First-principles data

Calculations on triclinic Fe1 Li1 O14 P4 V1 (No. 1) with DFT-HSE06 yield a calculated energy band gap of 3.01 eV.
With r2SCAN+rVV10 shifted to the HSE06 gap, we obtain for beta-GeS2 (P21/c) a refractive index in the long-wavelength limit of 2.23, an optical permittivity ε_opt of 4.97, a real refractive index (589 nm) of 2.33, a long-wavelength Δn of 0.106, a Δn(589 nm) of 0.129 and an Abbe number Vd of 18. As measured, GeS2 (amorphous) has a refractive index of 2.2 (at 589 nm).
Calculations on tetragonal Au3 K5 O2 Rb2 (No. 139) with DFT-r2SCAN yield a hull distance of 15 meV/atom, an atomization energy per atom of 2.54 eV/atom, a ρ of 4.35 g/cm^3 and a SOC-corrected formation energy of -0.700 eV/atom.
With DFT-PBEsol, we obtain for cubic Ca4 O1 Te3 (No. 221) a mh* (harmonic average over directions) of 0.491 m_e, a VRH shear modulus G of 28.65 GPa, a Hill Young's modulus EH of 70.84 GPa, an ω_max(Γ) of the simulation cell of 232.1 1/cm, a Hill-averaged Poisson ratio of 0.236 and a speed of sound (longitudinal, polycrystalline) of 4.468 km s⁻¹.
With DFT-r2SCAN, we obtain for monoclinic Ag2 Al2 S1 Se2 Te1 (No. 5) (+1% equibiaxial strain in (001), other strain components zero) a calculated energy band gap of 1.76 eV.
With SevenNet-0 (machine-learned potential), we obtain for rhombohedral Nb3 Pt2 Ta3 (No. 155) a VRH shear modulus G of 37.33 GPa, a Hill Young's modulus EH of 105.5 GPa, an elastic stiffness coefficient c11 of 248.2 GPa, an elastic stiffness coefficient c12 of 172.1 GPa, an elastic stiffness coefficient c13 of 182.1 GPa and an elastic stiffness coefficient c33 of 237.2 GPa.
With HISS+SOC, we obtain for rhombohedral Ag1 Ba1 In1 Pd1 (No. 160) an average volume per atom of 27.7 Å^3/atom.
With r2SCAN+rVV10 and r2SCAN, we obtain for orthorhombic Bi1 Ga1 Se3 (No. 40) a mean longitudinal optical phonon energy of 21 meV.